{"formula": "honeycomb Na₂IrO₃", "xc": "HSEsol", "spin contribution to the Ir magnetic moment [Bohr magnetons]": 0.47, "experimental value": "ordered moment 0.22 μB (for Ir, zigzag order, neutron diffraction)"}